Simulation summary

## KNaNbCl6 in P-31c, No. 163
r²SCAN+rVV10 results
Nb local moment: 0.64 μB

## Rb2Co(SeO4)2·6H2O in P21/c
r²SCAN+U results
Co local moment: 2.64 μB

## Ce2PuTaN6 in P21/c, No. 14
r2SCAN results
Ce local moment: 0.11 μB
Pu local moment: 2.76 μB

## V6FeIn in Pm-3, No. 200
r2SCAN results
V local moment: 0.38 μB
Fe local moment: -2.18 μB

## CrFe2Pd8 in C2/m, No. 12
r2SCAN results
Cr local moment: -3.41 μB
Fe local moment: 3.49 μB

## LiTcBr6 in C2/m, No. 12
r²SCAN+rVV10 results
Tc local moment: 1.79 μB

## Sc4CoSb in C2/c, No. 15
r2SCAN results
Co local moment: -0.25 μB

## Ti4FeCo in Cmmm
r2SCAN results
Fe local moment: 1.34 μB
Co local moment: 1.31 μB